First-principles data

r²SCAN+rVV10 predicts that C20H14BN in P21 has a hole effective mass along the b axis of 5.7 m_0, a valence-band hole effective mass at an angle of 15° to the reciprocal axis a* of 6.8 m_0 and a hole eff. mass (15° from c) of 14 m_0.
r²SCAN predicts that MgRuO4 in P2/c, no. 13 has an electron effective mass m* of 3.40 m_0.